Cs2 O4 Pu1 Sr1 (P2/m, #10) was studied in r2SCAN meta-GGA, where its effective mass of electrons equals 3.40 m_0.
SrBiCuOSe2 (P21/m) was studied in r2SCAN meta-GGA, where its compression modulus equals 52 GPa.
Sn5W8O22 (P63/m) was studied in HSE06 with spin-orbit coupling where it matters, at 300 K, where its electron density-of-states effective mass (HSE06) equals 7.40 m_0.
A vacant Mg site in Mg3 S4 Zn1 (P-43m, #215) was studied in r2SCAN with HSE06 band edges (remark: further charges may be stable), where its number of unpaired spins in charge state +3 equals 1, its number of unpaired spins in charge state +2 equals 0.00, its number of unpaired spins in charge state 0 equals 0.00, its number of unpaired spins in charge state -1 equals 1 and its number of unpaired spins in charge state -2 equals 0.00.
Within RPBE, the (120) surface of Cd5 Cu2 In1 S8 (P2, #3) is found to have an E_ads of COOH (RPBE) of -0.46 eV, an E_ads of HCOO (RPBE) of -0.43 eV and a RPBE adsorption energy difference (COOH minus HCOO) of -0.04 eV.
Within r2SCAN meta-GGA, the (10-11) surface of Bi2 La1 Mg2 (P-3m1, #164) is found to have a workfunction of 3.05 eV.
Ba2YAgO4 (P4/mmm) (at 5 GPa) was studied in HSE06+BSE, where its binding energy of the first direct exciton equals 0.568 eV and its refractive index at 589 nm including excitonic effects equals 2.238.
Within r2SCAN meta-GGA, LaZn2Al2 (I4/mmm) is found to have an average interband ε₂ between 800 and 2500 nm of 23.
Within r2SCAN+rVV10, Ca1 Rb2 Se4 Th1 (P2/m, #10) is found to have a linear pressure coefficient of Eg of -35.4 meV/GPa, a calculated dE_g/d ln V of 1.30 eV, a calculated volume deformation potential of the minimum direct band gap of 1.67 eV and a bulk modulus (K) of 36.6 GPa.
F at the O position in Al14 Mg3 O24 (Cm, #8) (site 2a at 0.27 0 0.63) was studied in r2SCAN with HSE06 band edges (remark: further charges may be stable), where its number of unpaired spins in charge state +1 equals 0.00 and its number of unpaired spins in charge state 0 equals 1.
Na3 Rh2 Se6 V1 (C2/m, #12) was studied in r2SCAN meta-GGA, where its effective mass of electrons equals 2.60 m_0.
Within r2SCAN with HSE06 band edges, interstitial N in Hf3O3N2 (Cm) (in the growth that favours it most) is found to have a formation energy (charge +3, Fermi level at VBM) of -0.25 eV, a formation energy (charge +2, Fermi level at VBM) of 1.19 eV, a formation energy (charge 0, Fermi level at VBM) of 3.39 eV and a formation energy (charge -1, Fermi level at VBM) of 5.21 eV.